First-principles data

Pm₄Si₃(310) surface in I4̄3d by r2SCAN meta-GGA → surface energy γ 1.22 J/m^2
GaS(0001) (P6₃/mmc)/KrF₂(101) (I4/mmm) by r2SCAN+rVV10 → work of separation 0.18 J/m^2, smallest cross-interface atomic separation 2.96 Å, interface dipole -0.19 eV
Ba2MoO5 in Pna21 by DD-RSH-CAM with spin-orbit coupling → calculated energy gap 5.36 eV
SrIr₂Si₂ in I4/mmm by Eliashberg theory (on r2SCAN's linear response, with PBEsol's spin-orbit correction) → Sommerfeld constant from r2SCAN with any spin-orbit coupling correction included 3.43 mJ/(mol K²), anisotropic Eliashberg T_c (r2SCAN, with any spin-orbit correction) 0.0 K, electron-phonon coupling parameter λ_el-ph 0.23, superconducting transition temperature from isotropic Eliashberg theory 0.0 K, r2SCAN λ⟨ω²⟩ with spin-orbit correction where applied 166 meV², r2SCAN logarithmically averaged phonon energy ħω_log, with the spin-orbit coupling correction if any 19.3 meV
Sc3CuC2 in P63/mmc by r2SCAN meta-GGA → absorption cross section per unit volume of a small sphere in water from 400 to 700 nm 19 μm²/μm³, absorption cross section per unit volume of a small sphere in water from 700 to 1350 nm 2.5 μm²/μm³
Ag6AsPO8 in R3, -4.5% biaxial strain in the (10-10) plane by evGW0@r2SCAN (remark: doubtful: the cells may differ in a second way, such as a distortion that only some of them made, so their differences needn't come from the stated change) → calculated energy gap 1.68 eV
scheelite-type AgTcO₄ in I4₁/a by GGA-PBEsol → G_VRH 10.89 GPa, Young's modulus (Voigt–Reuss–Hill average) 30.52 GPa, elastic modulus C11 70.73 GPa, elastic modulus C12 29.78 GPa, elastic modulus C13 49.39 GPa
Sc10Si3As3 in P-62m by r2SCAN meta-GGA → number of electrons in occupied 3d states per Sc atom 1.9, occupied Sc 3d band center relative to the Fermi level -1.88 eV, number of electrons in occupied 3p states per Si atom 3.4, occupied Si 3p band center relative to the Fermi level -2.51 eV, number of electrons in occupied 4s states per As atom 1.6, occupied As 4s band center relative to the Fermi level -11.79 eV
ZrMo₂(100) (Fd3̄m)/La(100) (Fm3̄m) by r2SCAN+rVV10 → work of separation 3.01 J/m^2, smallest cross-interface atomic separation 2.56 Å, ΔΦ (film relative to the substrate) 0.913 eV
β-SiC, chlorine incorporated on the carbon sublattice (Cl_C) by r2SCAN with HSE06 band edges (remark: further charges may be stable) → triple donor level (+2/+3) above E_v 1.45 eV, triple donor level (+2/+3) below E_c 0.78 eV, double donor level (+1/+2) above E_v 1.80 eV, double donor level (+1/+2) below E_c 0.43 eV, donor level (0/+1) below E_c 0.04 eV
Ni3CuGe2 in Imma by r2SCAN meta-GGA → average volume of nickel atoms by Bader partitioning 11.2 Å^3, average volume of copper atoms by Bader partitioning 11.6 Å^3, average volume of germanium atoms by Bader partitioning 12.9 Å^3
Sr₅Zr₃F₂₂ in P2₁2₁2 by r2SCAN meta-GGA (remark: signs depend on the cell's orientation) → piezoelectric strain tensor component d14 -0.1 pC/N, piezoelectric strain tensor component d25 -3.0 pC/N, piezoelectric strain tensor component d36 1.8 pC/N
MgPd₅Si₂ in Immm by r2SCAN meta-GGA → absorption cross section per unit volume of a small sphere in water from 400 to 700 nm 19 μm²/μm³, absorption cross section per unit volume of a small sphere in water from 700 to 1350 nm 4.7 μm²/μm³
half-Heusler NbRuSb in F4̄3m, positive charge carriers (holes) by r2SCAN with spin–orbit coupling (remark: The undoped crystal's own electrons and holes change the coefficient by 10 μV/K or more up to 10¹⁸ per cm³ at 600 K and up to 10¹⁹ at 900 K, and the second set's often at heavier doping and lower temperature too. Those values, of which some even have their sign reversed, hang on the gap, and on giving electrons and holes the same relaxation time. HSE06 gives these bands a gap of 1.00 eV) → thermoelectric power at 900 K and a carrier density of 1e+18 cm⁻³ -64 uV/K, thermoelectric power at 900 K and a carrier density of 1e+19 cm⁻³ 222 uV/K, thermoelectric power at 900 K and a carrier density of 1e+20 cm⁻³ 370 uV/K, thermoelectric power at 900 K and a carrier density of 1e+21 cm⁻³ 192 uV/K
Li₅HF₄ in R3̄m by SG4 → atomic volume 8.1 Å^3/atom
MnTiGeO₅(11̄0) surface in P1̄ by r2SCAN+U → surface energy γ 0.91 J/m^2
MgPt₅Ag₂ in I4/mmm by r2SCAN meta-GGA → modulus of elasticity in shear 58.3 GPa, Young modulus 158 GPa, Poisson ratio 0.36, ρ_calc 16.1 g/cc, bulk modulus (K) 185 GPa, universal anisotropy index (5G_V/G_R + K_V/K_R − 6) 0.81
V₄AuC₂Sb in P6̄m2 by r2SCAN with spin–orbit coupling → gold orbital moment m_orb for S ∥ c 0.002 Bohr magnetons, m_orb(Au) for M ∥ a 0.005 Bohr magnetons
Hg₂ZnSeTe₂ in Imm2, under 6 GPa by GGA-PBEsol (remark: without LO-TO splitting) → maximum zone-center phonon frequency (no LO-TO splitting) 224 1/cm
CuIn₃P₂S₂ in P4̄m2 by AK13 → average electron effective mass 0.17 m_e
AgTaO₃ in R3̄c, carbon incorporated on the oxygen sublattice (C_O) by r2SCAN with HSE06 band edges (remark: further charges may be stable) → E_ZPL (hole capture, initial charge -2) 2.23 eV, reorganization energy for hole capture by the q = -2 defect 0.65 eV, mean energy of the phonons coupled to hole capture by a centre of charge -2 57 meV, HR factor S, lower limit (h⁺ capture, charge state -2) 11.4, emission maximum assuming radiative hole capture by a center of charge -2 1.58 eV
NiWO4 in P2/c, Ce substituting for W, 1 in 4 by r2SCAN meta-GGA (remark: not the ground state) → net magnetic moment of the simulation cell (spin only) 6 Bohr magnetons, highest spin moment of any atom 1.538 Bohr magnetons
Zn₃B₇O₁₃Cl boracite by r2SCAN meta-GGA → average electron effective mass 0.61 m_e
MgMnSe2 in P-4m2 by HSE06 hybrid DFT → calculated energy gap 3.46 eV
Bi4As3Te in Pm, (10-2) surface by r2SCAN+rVV10 → surface energy γ 0.40 J/m^2
C₂₆H₄₆O₄ in P1̄ by r2SCAN+rVV10 shifted to the HSE06 gap → refractive index in the long-wavelength limit 1.63, ion-clamped dielectric constant 2.67, refractive index at 589 nm 1.66, zero-frequency electronic birefringence Δn(0) 0.122, birefringence Δn at 589 nm 0.138, ν_d 38
MgTaN₂ in R3̄m by HSE06 hybrid DFT → calculated energy gap 0.00 eV
SrPdAuSi2 in I-4m2, -2.4% uniaxial strain along [110] by MACE-MPA-0 (machine-learned potential) → softest optical mode frequency at q = 0 (negative if unstable) 57.32 1/cm
KCu₂H₃Se₂O₁₀ in C2/m by r2SCAN+U → magnetisation μ_0M 0.11 T
Ca(SH)I in P63mc by r2SCAN shifted to the HSE06 gap with spin–orbit coupling → E_onset (direct absorption, α = 1/μm) 5.00 eV, calculated optical absorption onset relative to E_g 0.51 eV, E_onset (direct absorption, α = 10/μm) 5.31 eV, absorption coefficient at 589 nm from direct transitions 0.00 per μm, ideal solar cell efficiency η (thickness L = 0.5 μm, direct absorption) 0.0 %
ZrSnSe₂ in R3̄m by HSE06 hybrid DFT → calculated E_g^SOC 0.00 eV
Ba3Hf2ZrO9 in P-3m1, at 300 K by r2SCAN meta-GGA → heat-carrier mean free path (median) 8.2 nm, median heat-carrier speed 3.1 km/s, median lifetime of heat-carrying phonons 4.5 ps